DFT results

BaCu2BS4 in I-42m was studied in HSE06, where its computed spin-resolved band gap (one channel) equals 2.90 eV.
Within r²SCAN, Ba8RhPt2Zn in P2/m, #10 is found to have a cell volume per atom of 45.1 Å^3/atom.